Calculated properties

Calculations on the S vacancy (V_S) in molybdenum sulfide selenide (P-6m2) with r2SCAN+rVV10 with HSE06 band edges yield a unpaired electrons (charge 0) of 0.00 and a unpaired electrons (charge -1) of 1. With r2SCAN+rVV10, we obtain for Tl2Ag2PuTe4 (C2/m) a distance to the next valence band of its spin of 0.03 eV. Calculations on Ca2Al2Ga2SnGe (Cmm2) (2 + 2 superlattice) with LDA (remark: doubtful: it includes the strain energy of another functional's geometry) yield an energy of formation of -0.31 eV per atom. Calculations on Ba₂ScTaS₆ (P2₁/c) with r2SCAN + spin-orbit coupling (remark: The undoped crystal's own electrons and holes change the coefficient by 10 μV/K or more up to 10¹⁹ per cm³ at 900 K, and the second set's often at heavier doping and lower temperature too. Those values, of which some even have their sign reversed, hang on the gap, and on giving electrons and holes the same relaxation time. r2SCAN usually makes a gap too narrow. HSE06 gives these bands a gap of 1.47 eV) yield a undoped Seebeck coefficient (600 K) of -608 μV/K and a undoped Seebeck coefficient (900 K) of -443 μV/K.